DFT results

Sc6Ni2PdZn3 (Cmmm, orthorhombic) was studied in optB88-vdW (remark: doubtful: it includes the strain energy of another functional's geometry), where its Sc2NiZn–Sc2PdZn mixing energy (P4/mmm endmembers as reference) equals 6.063 meV atom⁻¹.